Compound; Space group; Functional; Photon energy hν at the 1 per micron onset of direct absorption [eV]; Calculated excess of the optical onset over the energy gap [eV]; Photon energy hν at the 10 per micron onset of direct absorption [eV]; Direct-transition absorption coefficient α(589 nm) [per μm]; Photovoltaic efficiency limit of a 0.5 μm film from direct optical transitions [%]
MgNaO7P2Rb; Pna21, No. 33; r²SCAN shifted to the HSE06 gap; 7.67; 1.49; 8.49; 0.00; 0.0